Simulation summary

* C8H5BrO4 (P-1): r2SCAN+rVV10 shifted to the HSE06 gap refractive index at 589 nm (at 46° from a) 1.55, refractive index at 589 nm (at 36° from c) 2.00, refractive index at 589 nm (at 46° from b) 2.07
* zinc blende AlP (F-43m), (110)-oriented surface: the study of adsorption in HSE06 (starting from r2SCAN's structures) adsorption energy of O by HSE06 0.41 eV, adsorption energy of S by HSE06 -0.03 eV, adsorption energy of O less that of S by HSE06 0.44 eV
* (NH3OH)2SiF6·2H2O (C2/c): r2SCAN+rVV10 nearest neighbours (H–O) 0.98 Å, nearest neighbours (N–H) 1.03 Å, nearest neighbours (Si–F) 1.69 Å
* Mn3Co3Si2 (R3m): r2SCAN states at the Fermi level 0.32 per eV per atom
* LaCm3(PO4)4 (Cm): r2SCAN nearest neighbours (P–O) 1.54 Å, nearest neighbours (Cm–O) 2.39 Å, nearest neighbours (La–O) 2.43 Å
* PbF2(110) (Fm-3m)/GaSb(110) (F-43m) stack: r2SCAN+rVV10 with HSE06 band edges valence offset (film less substrate) -3.78 eV, conduction offset (film less substrate) 1.03 eV
* Sr4SnSe5 (I4): HSE06 electronic permittivity 5.96, refractive index 2.44, birefringence 0.109, reflectance below the gap 0.175, electronic polarisability 44.6 Å³ per formula unit
* YScUO6 (P-31c): r2SCAN energy above hull 78 meV/atom, cohesive energy 7.01 eV/atom, density 6.23 g/cm³, formation energy with spin-orbit coupling -3.633 eV/atom
* CsCuPS4 (I4/mcm): r2SCAN+rVV10 mean Bader charge (Cs) 0.84 e, mean Bader charge (Cu) 0.72 e, mean Bader charge (P) 1.60 e, mean Bader charge (S) -0.79 e
* Ru3Al2Si3 (P-1), ruthenium antisite on the aluminum site, site 2i at 0.05 0.64 0.27: r2SCAN with HSE06 band edges transition level above valence band (0/-1) 0.15 eV, transition level below conduction band (0/-1) 0.45 eV, transition level above valence band (-1/-2) 0.17 eV, transition level below conduction band (-1/-2) 0.43 eV, transition level above valence band (-2/-3) 0.54 eV, transition level below conduction band (-2/-3) 0.07 eV
* Bi12SiO20 (I23), Sn on Bi's site, in the growth that favours it most: r2SCAN with HSE06 band edges formation energy with Fermi level at valence band top (charge 0) 1.89 eV, formation energy with Fermi level at valence band top (charge -1) 3.61 eV
* C8H10FN3O5 (P21): r2SCAN+rVV10 electron density of states mass 9.9 m_e, effective density of conduction states at 300 K 7.8e+20 per cm³, distance to the next conduction band 0.00 eV, hole mass 15 m_e, hole density of states mass 15 m_e, effective density of valence states at 300 K 1.5e+21 per cm³
* Ca3SnO (P63/mmc): HSE06 formation energy -1.66 eV per atom
* C14H18BrClN2 (P-1): r2SCAN+rVV10 energy above hull 244 meV/atom, cohesive energy 4.57 eV/atom, density 1.59 g/cm³
* LiLuO2 (I41/amd), -0.75% biaxial strain in the (110) plane: r2SCAN volume 11.8 Å³ per atom
* Ta8Pb (I4/mmm): AM05 density of states within about 0.2 eV of the Fermi level 1.028 states/eV per atom